Simulation summary

monoclinic Tl₂HBr₃ (C2/c) by r2SCAN+rVV10 -> electron density of states mass 0.56 m_e, effective density of conduction states at 300 K 1e+19 per cm³, distance to the next conduction band 0.36 eV, hole mass 0.59 m_e, hole density of states mass 0.58 m_e, effective density of valence states at 300 K 1.1e+19 per cm³
monoclinic Ca₂CoScO₆ (P2₁/c) by r2SCAN+U -> electron density of states mass 2.1 m_e, effective density of conduction states at 300 K 7.4e+19 per cm³, distance to the next conduction band of its spin 0.02 eV, hole mass 8.5 m_e, hole density of states mass 14 m_e, effective density of valence states at 300 K 1.3e+21 per cm³
orthorhombic Sr₂USe₄ (Pbam) by r2SCAN+rVV10 -> electron density of states mass 3.9 m_e, effective density of conduction states at 300 K 1.9e+20 per cm³, distance to the next conduction band of its spin 0.18 eV, hole mass 2.5 m_e, hole density of states mass 3.8 m_e, effective density of valence states at 300 K 1.9e+20 per cm³
Ba3Ce2O6 (C2/m) by r2SCAN+U -> electron density of states mass 2.7 m_e, effective density of conduction states at 300 K 1.1e+20 per cm³, distance to the next conduction band of its spin 0.24 eV, hole mass 11 m_e, hole density of states mass 6.6 m_e, effective density of valence states at 300 K 4.2e+20 per cm³
orthorhombic Sr₄As₃ (Pbam) by r2SCAN+rVV10 -> electron density of states mass 1.1 m_e, effective density of conduction states at 300 K 2.8e+19 per cm³, distance to the next conduction band 0.00 eV, hole mass 0.84 m_e, hole density of states mass 0.92 m_e, effective density of valence states at 300 K 2.2e+19 per cm³
Na2DyTmTe4 (P2/m) by r2SCAN+rVV10 -> electron density of states mass 1.1 m_e, effective density of conduction states at 300 K 2.9e+19 per cm³, distance to the next conduction band 0.01 eV, hole mass 0.52 m_e, hole density of states mass 0.96 m_e, effective density of valence states at 300 K 2.4e+19 per cm³
monoclinic ordered Sr₀.₅Ca₀.₅N (C2/m) by DFT-r2SCAN -> electron density of states mass 4.1 m_e, effective density of conduction states at 300 K 2.1e+20 per cm³, distance to the next conduction band of its spin 0.44 eV, hole mass 3.0 m_e, hole density of states mass 4.5 m_e, effective density of valence states at 300 K 2.4e+20 per cm³
K4B10O15(OH)4 (C2/c) by DFT-r2SCAN -> electron density of states mass 0.62 m_e, effective density of conduction states at 300 K 1.2e+19 per cm³, distance to the next conduction band 0.59 eV, hole mass 49 m_e, hole density of states mass 17 m_e, effective density of valence states at 300 K 1.8e+21 per cm³
La3BeSbS7 (P63) by DFT-r2SCAN -> electron density of states mass 2.6 m_e, effective density of conduction states at 300 K 1e+20 per cm³, distance to the next conduction band 0.31 eV, hole mass 1.8 m_e, hole density of states mass 3.1 m_e, effective density of valence states at 300 K 1.4e+20 per cm³
rhombohedral MnSi(BO₃)₂ (R3̄) by r2SCAN+U -> electron density of states mass 11 m_e, effective density of conduction states at 300 K 9.3e+20 per cm³, distance to the next conduction band of its spin 0.01 eV, hole mass 5.3 m_e, hole density of states mass 15 m_e, effective density of valence states at 300 K 1.5e+21 per cm³
trigonal InSnSe₃ (P3̄1m) by r2SCAN+rVV10 -> electron density of states mass 0.13 m_e, effective density of conduction states at 300 K 1.1e+18 per cm³, distance to the next conduction band 0.83 eV, hole mass 1.0 m_e, hole density of states mass 5.0 m_e, effective density of valence states at 300 K 2.8e+20 per cm³
monoclinic TaNbRu₂Sb₂ (Pm) by DFT-r2SCAN -> electron density of states mass 0.40 m_e, effective density of conduction states at 300 K 6.5e+18 per cm³, distance to the next conduction band 0.06 eV, hole mass 0.72 m_e, hole density of states mass 1.9 m_e, effective density of valence states at 300 K 6.8e+19 per cm³
triclinic V₂O₃F₃ (P1) by r2SCAN+U -> electron density of states mass 8.1 m_e, effective density of conduction states at 300 K 5.7e+20 per cm³, distance to the next conduction band of its spin 0.01 eV, hole density of states mass 19 m_e, effective density of valence states at 300 K 2.1e+21 per cm³, distance to the next valence band of its spin 0.11 eV
tetragonal Fr₂YbBr₄ (I4/mmm) by r2SCAN+rVV10 -> electron density of states mass 0.33 m_e, effective density of conduction states at 300 K 4.7e+18 per cm³, distance to the next conduction band 0.67 eV, hole density of states mass 37 m_e, effective density of valence states at 300 K 5.6e+21 per cm³, distance to the next valence band 0.00 eV
tetragonal La₂AgCuO₂Te₂ (P4̄m2) by DFT-r2SCAN -> electron density of states mass 4.3 m_e, effective density of conduction states at 300 K 2.3e+20 per cm³, distance to the next conduction band 0.04 eV, hole mass 0.55 m_e, hole density of states mass 1.7 m_e, effective density of valence states at 300 K 5.4e+19 per cm³
rhombohedral KPt₂Te₃ (R3̄m) by r2SCAN+rVV10 -> electron density of states mass 0.55 m_e, effective density of conduction states at 300 K 1e+19 per cm³, distance to the next conduction band 0.23 eV, hole mass 0.55 m_e, hole density of states mass 2.4 m_e, effective density of valence states at 300 K 9.4e+19 per cm³
monoclinic Ba₂EuAlO₅ (P2₁) by DFT-r2SCAN -> electron density of states mass 8.5 m_e, effective density of conduction states at 300 K 6.2e+20 per cm³, distance to the next conduction band of its spin 0.19 eV, distance to the conduction bottom of the other spin 3.05 eV, hole mass 4.5 m_e, hole density of states mass 2.7 m_e
triclinic TlNpH₂Br₈ (P1̄) by r2SCAN+rVV10 -> electron density of states mass 13 m_e, effective density of conduction states at 300 K 1.1e+21 per cm³, distance to the next conduction band of its spin 0.02 eV, hole mass 18 m_e, hole density of states mass 9.0 m_e, effective density of valence states at 300 K 6.8e+20 per cm³
Cs4EuBr6 (R-3c) by r2SCAN+rVV10 -> electron density of states mass 0.26 m_e, effective density of conduction states at 300 K 3.2e+18 per cm³, distance to the next conduction band of its spin 0.62 eV, distance to the conduction bottom of the other spin 0.06 eV, hole density of states mass 41 m_e, effective density of valence states at 300 K 6.6e+21 per cm³
tetragonal NaAg₂SbS₄ (I4̄2m) by r2SCAN+rVV10 -> electron density of states mass 0.24 m_e, effective density of conduction states at 300 K 3e+18 per cm³, distance to the next conduction band 1.88 eV, hole mass 0.98 m_e, hole density of states mass 1.6 m_e, effective density of valence states at 300 K 5e+19 per cm³
α-scandium oxide hydroxide (Pnma) by DFT-r2SCAN -> electron density of states mass 5.2 m_e, effective density of conduction states at 300 K 3e+20 per cm³, distance to the next conduction band 0.00 eV, hole mass 2.4 m_e, hole density of states mass 2.8 m_e, effective density of valence states at 300 K 1.2e+20 per cm³
C9H12F9OP (R3c) by r2SCAN+rVV10 -> electron density of states mass 1.3 m_e, effective density of conduction states at 300 K 3.5e+19 per cm³, distance to the next conduction band 0.72 eV, hole mass 5.8 m_e, hole density of states mass 18 m_e, effective density of valence states at 300 K 1.9e+21 per cm³
orthorhombic La₂GeTaN₅ (Cmc2₁) by DFT-r2SCAN -> electron density of states mass 0.55 m_e, effective density of conduction states at 300 K 1e+19 per cm³, distance to the next conduction band 0.93 eV, hole mass 1.5 m_e, hole density of states mass 3.0 m_e, effective density of valence states at 300 K 1.3e+20 per cm³
hexagonal Tb₃FeAlS₇ (P6₃) by DFT-r2SCAN -> electron density of states mass 7.0 m_e, effective density of conduction states at 300 K 4.6e+20 per cm³, distance to the next conduction band of its spin 0.21 eV, hole mass 4.1 m_e, hole density of states mass 4.0 m_e, effective density of valence states at 300 K 2e+20 per cm³
Cs2Pd4U6S17 (P4/mnc) by DFT-r2SCAN -> electron density of states mass 2.9 m_e, effective density of conduction states at 300 K 1.3e+20 per cm³, distance to the next conduction band of its spin 0.00 eV, distance to the conduction bottom of the other spin 0.39 eV, hole mass 3.3 m_e, hole density of states mass 1.7 m_e
ZnPo (F-43m) by r2SCAN+rVV10 -> electron density of states mass 0.015 m_e, effective density of conduction states at 300 K 4.7e+16 per cm³, distance to the next conduction band 4.26 eV, hole mass 0.44 m_e, hole density of states mass 1.4 m_e, effective density of valence states at 300 K 4.1e+19 per cm³
monoclinic MoO₂(TeO₃) (Cc) by DFT-r2SCAN -> electron density of states mass 4.3 m_e, effective density of conduction states at 300 K 2.2e+20 per cm³, distance to the next conduction band 0.27 eV, hole mass 1.6 m_e, hole density of states mass 2.2 m_e, effective density of valence states at 300 K 8.4e+19 per cm³
monoclinic C₁₂H₁₈N₄O₂ (C2/c) by r2SCAN+rVV10 -> electron density of states mass 3.7 m_e, effective density of conduction states at 300 K 1.8e+20 per cm³, distance to the next conduction band 0.10 eV, hole mass 9.0 m_e, hole density of states mass 10 m_e, effective density of valence states at 300 K 8.4e+20 per cm³
rhombohedral Mg₃Ga₂S₆ (R3) by DFT-r2SCAN -> electron density of states mass 0.38 m_e, effective density of conduction states at 300 K 5.9e+18 per cm³, distance to the next conduction band 1.18 eV, hole mass 2.2 m_e, hole density of states mass 5.5 m_e, effective density of valence states at 300 K 3.2e+20 per cm³
trigonal RbLi₂ScSb₂ (P3̄m1) by r2SCAN+rVV10 -> electron density of states mass 6.2 m_e, effective density of conduction states at 300 K 3.9e+20 per cm³, distance to the next conduction band 0.00 eV, hole mass 0.44 m_e, hole density of states mass 1.8 m_e, effective density of valence states at 300 K 6.1e+19 per cm³
trigonal CdIBr (P3m1) by r2SCAN+rVV10 -> electron density of states mass 0.27 m_e, effective density of conduction states at 300 K 3.5e+18 per cm³, distance to the next conduction band 2.43 eV, hole mass 1.3 m_e, hole density of states mass 3.7 m_e, effective density of valence states at 300 K 1.8e+20 per cm³
triclinic Ag₂CdIBr₃ (P1) by r2SCAN+rVV10 -> electron density of states mass 0.27 m_e, effective density of conduction states at 300 K 3.6e+18 per cm³, distance to the next conduction band 2.43 eV, hole mass 1.2 m_e, hole density of states mass 1.7 m_e, effective density of valence states at 300 K 5.4e+19 per cm³